Computed values

With HSE06, we obtain for Sr3AsBi (Pmmn) a volume of the conventional unit cell (10 atoms) of 364.8 Å³.
Calculations on YRh2 (P6_3/mmc) with r2SCAN yield a volume of the conventional unit cell of 211.2 Å³ and a number of atoms in the cell of 12.
Calculations on GaAlP2 (P-4m2) with WC yield a volume of the conventional unit cell of 82.20 Å³, a number of formula units Z of 1 and a volume per atom of 20.55 Å³.
Calculations on Cs2HfSe3 (Cmcm) with PBE yield a volume of the conventional unit cell (Z = 4) of 924.7 Å³.